Simulation summary

Crystal	Symmetry	System	Theory	Remark	Result
Sc2ZrIr3	Cmmm	-	DFT-r2SCAN	-	states at the Fermi level 0.34 per eV per atom
a-Zr0.9Ti0.1O2	-	-	r2SCAN+rVV10	a learned potential made the glass	density 5.43 g/cm³
CaY7Bi2Se6	Fm-3m	-	r2SCAN+rVV10	-	density 6.22 g/cm³; energy above competing phases 56 meV/atom; cohesive energy 5.17 eV/atom; states at Fermi level 0.35 per eV per atom
In4NPAs2	R3m	+2% uniaxial strain along [1-100]	r2SCAN+SOC	-	density of states within about 0.2 eV of the Fermi level 0.070 states/eV per atom; energy relative to the unstrained cell 1.995 meV/atom; uniaxial stress, positive in tension 1.343 GPa
Mg6ZnFeO8	Cmmm	-	r2SCAN+U	-	distance to the next valence band of its spin 0.61 eV
Sc6Ru5Si	Cmmm	-	DFT-r2SCAN	-	phonon energy below which half of the resistivity at 77 K lies 14 meV
perovskite LaInO3	-	Cl-on-O substitution, site 4c at 0.46 0.25 0.61, in the growth that favours it most	r2SCAN with HSE06 band edges	-	formation energy with Fermi level in mid gap 1.79 eV
Hf6Fe5Ni	Immm	-	DFT-r2SCAN	-	nearest neighbours (Hf–Fe) 2.70 Å; nearest neighbours (Hf–Ni) 2.74 Å
CsCl-type IrAl	-	-	r2SCAN+rVV10	-	volume 13.4 Å³ per atom
Ta3Nb2O11ClF	P1	scheme: MBD-FI, parts: layers	HSE06 without dispersion (on r2SCAN+D4's structures)	-	exfoliation energy in HSE06 without a dispersion term -0.7 meV/Å²
Ca2(CN2)Cl2	C2/m	-	DFT-r2SCAN	-	electron mass (at 7° from [10−1]) 1.3 m_e; electron mass (at 10° from [101]) 1.4 m_e; electron mass (along b) 2.1 m_e
ScPt2Ag	P4/mmm	-	DFT-r2SCAN	-	formation energy -0.87 eV per atom
Ti3Co2Al	P4/mmm	-	DFT-r2SCAN	-	reflectance (450 nm) 52 %; reflectance (550 nm) 51 %; reflectance (633 nm) 51 %; reflectance (650 nm) 51 %
TbScSb	P4/nmm	-	r2SCAN+rVV10	-	shear modulus 47.4 GPa; Young's modulus 118 GPa; Poisson ratio 0.24; density 7.09 g/cm³; hydrostatic bulk modulus 76.7 GPa; universal anisotropy index 0.39
BaAl4S7	Pmn2_1	-	DFT-HSE06	-	theoretical least direct gap 4.28 eV
Sr2CaAsN	Imma	holes	r2SCAN with spin–orbit coupling	The undoped crystal's own electrons and holes change the coefficient by 10 μV/K or more up to 10¹⁸ per cm³ at 900 K, and the second set's often at heavier doping and lower temperature too. Those values hang on the gap, and on giving electrons and holes the same relaxation time. r2SCAN usually makes a gap too narrow. HSE06 gives these bands a gap of 1.09 eV	Seebeck coefficient at 300 K (doping 1e+18 per cm³) 393 μV/K; Seebeck coefficient at 300 K (doping 1e+19 per cm³) 207 μV/K; Seebeck coefficient at 300 K (doping 1e+20 per cm³) 88 μV/K; Seebeck coefficient at 300 K (doping 1e+21 per cm³) 54 μV/K
WMo2Cr	F-43m	-	DFT-PBEsol	-	longitudinal speed of sound in a polycrystal 6.253 km/s; transverse speed of sound in a polycrystal 3.417 km/s; elastic Debye temperature 465.8 K
ThAs	Pm-3m	-	DFT-r2SCAN	-	site moments (Th) 0.29 μB
LaNiPdGa	P-3m1	-	DFT-r2SCAN	-	width of hyperbolic range 0.00 eV; mean interband ε2 from 800 to 2500 nm 29
TaNb5As2P4	Cm	neutral Ta-on-Nb antisite defect (site 4 of 5), 36-atom cell, from the pure elements	DFT-r2SCAN	-	formation energy 0.22 eV
Hg2GeSiAs4	I-4	-	DFT-r2SCAN	-	lattice constant a 5.941 Å; lattice constant c 11.21 Å; density 6.726 g/cm³; mean distance to the nearest neighbour 2.452 Å; shortest distance from Ge to its first shell of neighbours 2.454 Å; longest distance from Ge to its first shell of neighbours 2.454 Å
InGeTe2	R-3m	-	SCAN	-	density of states within about 0.2 eV of the Fermi level 0.399 states/eV per atom; mean Fermi velocity 7.757 10⁵ m/s
BaCaCuO3	C2/m	(100) surface, 6.2 Å film	PBEsol+DMFT	-	largest lasting moment of a d shell in the paramagnet 0.086 μB; largest instantaneous moment of a d shell 0.733 μB; mass enhancement of the quasiparticles 1.364
Ti2IrAu	P4/mmm	-	DFT-r2SCAN	-	field gradient Vzz (Ti) 1.68 ×10²¹ V/m²; field gradient's asymmetry (Ti) 0.00; quadrupole coupling size (Ti) 10.0 MHz; highest NQR line (Ti) 2.15 MHz